monoclinic In2BP2As (space group Cm, No. 8)
functional: DFT-PBEsol
remark: without LO-TO splitting
top optical phonon: 674 cm-1

ScPd5Sb (space group P4/mmm), neutral Pd vacancy (12-fold site), 28-atom cell, from the pure elements
functional: DFT-r2SCAN
defect formation energy: 2.13 eV

Pnma Cs2S(101) on P42/m La2Pd2O5(100)
functional: r2SCAN+rVV10
work of separation: 0.788 J/m²
shortest distance across: 2.82 Å
interface dipole: -1.34 eV

orthorhombic barium pentafluoroaluminate (space group P212121, No. 19), negative charge carriers (e⁻)
functional: r2SCAN + spin-orbit coupling
Seebeck coefficient at 900 K (doping 1e+18 per cm³): -547 μV/K
Seebeck coefficient at 900 K (doping 1e+19 per cm³): -350 μV/K
Seebeck coefficient at 900 K (doping 1e+20 per cm³): -166 μV/K

EuF3 (space group Pnma)
functional: DFT-r2SCAN
remark: without LO-TO splitting
top optical phonon: 479 cm-1

Li2LaSbSe4 (space group Imma)
functional: r2SCAN+rVV10
energy above hull: 40 meV/atom
cohesive energy: 3.96 eV/atom
density: 5.02 g/cm³
formation energy with spin-orbit coupling: -1.319 eV/atom

La5YAg4 (space group P4/mmm), (110) surface, 10.6 Å film
functional: DFT-HSE06
work function: 2.80 eV

V2O5 (space group C2/m), at 300 K
functional: r2SCAN+rVV10
median free path (heat carriers): 22 nm
median speed (heat carriers): 3.3 km/s
median lifetime (heat carriers): 6.2 ps

hexagonal CdSe(10-10) on top of HgCdTe2(100) [zincblende (110)]
functional: r2SCAN+rVV10
work of separation: 0.261 J/m²
shortest distance across: 2.80 Å
interface dipole: 0.466 eV

hexagonal molybdenum disulphide (space group P-6m2, No. 187), -1.5% biaxial strain in the (0001) plane
functional: DD-RSH-CAM
calculated smallest direct gap: 2.571 eV

orthorhombic Ba2YMnTe5 (space group Cmc21, No. 36)
functional: r2SCAN+rVV10
states at Fermi level with spin-orbit coupling: 0.30 per eV per atom

orthorhombic CsK2SrCl5 (space group Immm, No. 71)
functional: r2SCAN + spin-orbit coupling
valence spin splitting: 0.00 meV
valence spin splitting coefficient α: 0.00 eV Å
conduction spin splitting: 0.00 meV
conduction spin splitting coefficient α: 0.00 eV Å

tetragonal ScZr2Ag (space group P4mm, No. 99)
functional: DFT-r2SCAN
mean Bader basin volume (Sc): 14.0 Å³
mean Bader basin volume (Zr): 23.7 Å³
mean Bader basin volume (Ag): 25.9 Å³

orthorhombic Sr3MgIn (space group Cmcm, No. 63)
functional: DFT-r2SCAN
elastic constant (C44): 18.5 GPa
elastic constant (C55): 10.5 GPa
elastic constant (C66): 19.0 GPa

(001) tetragonal Fe2PdCu surface (space group P4mm, No. 99)
functional: DFT-r2SCAN
surface energy: 1.89 J/m2

tetragonal Sr2Pt4Si2As (space group I-4m2, No. 119)
functional: DFT-r2SCAN
wavelength (dip in reflectance): 480 nm
reflectance (dip in reflectance): 37 %